{"formula": "cubic Cd2Ta2O7", "sg": "Fd-3m", "xc": "r²SCAN", "Froehlich coupling parameter of the electron polaron": 1.58, "electron polaron binding energy [meV]": 112, "polaronic electron mass [m₀]": 0.47, "averaged LO-phonon energy E_LO [meV]": 70}